Calculated properties

With r2SCAN+rVV10, we obtain for WSe3 in P2_1/m, #11 a total magnetic moment of 0.00 μB/formula unit.
With DFT (PBE), we obtain for VCoB8 in P21/c a total magnetic moment of 0.00 μB/formula unit.